compound, symmetry, system, theory, result
manganese tribromide, R-3, spin-unpolarized, rev-vdW-DF2, V/N 24.2 Å3/atom
Sc4COS2, P2/m, -, DFT-r2SCAN, optical reflectivity R at 450 nm 27 %; optical reflectivity R at 550 nm 20 %; optical reflectivity R at 633 nm 19 %; optical reflectivity R at 650 nm 21 %
ScInO3 (scandium indium oxide), R-3, -, PET-MAD-S 1.6 (machine-learned potential), lowest zone-centre optic mode frequency (negative when imaginary) 148.7 1/cm; average lattice thermal conductivity at 300 K 12.25 W/(m·K); lattice thermal conductivity perpendicular to the c axis at 300 K 11.69 W/(m·K); c-axis phonon thermal conductivity κph at T = 300 K 13.38 W/(m·K); average lattice thermal conductivity of the isotopically pure crystal at 300 K 12.26 W/(m·K)
Hf4Ti2PdSb (hafnium titanium palladium antimonide), Pm, -, r2SCAN-L, "average DOS within approximately ±0.4 eV of the Fermi level 1.039 states/eV per atom; energy of mixing ΔE_mix (reference states: Ti6PdSb and Hf6PdSb, both in space group Pm-3) 16.65 meV atom⁻¹"